Pt2PdFe3 (space group P3m1) / HSE12 / conventional cell volume 85.09 Å³ / number of atoms in the cell 6
In₂O₄Sr (space group P2₁/m, monoclinic) / r²SCAN / conventional cell volume (Z = 2) 206.4 Å³